DFT results

CaVGeO5 (space group C2/c) was studied in PBE+U (remark: other calculations of this phase find no net moment), where its net magnetic moment equals 1.00 μB per formula unit.
Sb2SiTe4 (space group No. 166) was studied in r2SCAN+rVV10, where its net magnetic moment equals 0.00 μB per formula unit.
Within r2SCAN+rVV10, Mo4Te5Se3 (space group R3m) is found to have a net magnetic moment of 0.00 μB per formula unit.
Ga4AgP3Se2 (space group No. 1) was studied in r2SCAN+rVV10, where its net magnetic moment equals 0.00 μB per formula unit.
Within r2SCAN+rVV10, BiNa3Se3 (space group No. 198) is found to have a net magnetic moment of 0.00 μB per formula unit.
Within r2SCAN, Cu5Ca2Na2O10 (space group No. 12) is found to have a net magnetic moment of 0.97 μB per formula unit.
Within HSE06, Fe3MnCs4O8 (space group No. 84) is found to have a net magnetic moment of 1.00 μB per formula unit.
Pd3Pt3Zn (space group P63/m) was studied in r2SCAN, where its net magnetic moment equals 1.27 μB per formula unit.
Within LDA (VWN), L10 FePt (space group P4/mmm) is found to have a net magnetic moment of 3.15 μB per formula unit.
Within PBEsol+SOC, Ni3Co3Nb2 (space group No. 21) (remark: another spin order may be lower) is found to have a net magnetic moment of 1.99 μB per formula unit.
MgZnTeSe (space group R3m) was studied in HSE06+D3, where its net magnetic moment equals 0.00 μB per formula unit.
Heusler GaFe2Mn was studied in MS-B86bl (remark: not the ground state), where its net magnetic moment equals 5.44 μB per formula unit.
lutetium oxyfluoride (LuOF) (space group No. 62) was studied in HSE06, where its net magnetic moment equals 0.00 μB per formula unit.
cubic double perovskite MoDyBa2O6 was studied in r2SCAN (remark: 4f moments left out), where its net magnetic moment equals 1.0 μB per formula unit.
Within r2SCAN+rVV10, MnCe2Rb3S6 (space group No. 12) is found to have a net magnetic moment of 0.00 μB per formula unit.
K2ZnGe3 (space group P6/mmm) was studied in r2SCAN, where its net magnetic moment equals 0.00 μB per formula unit.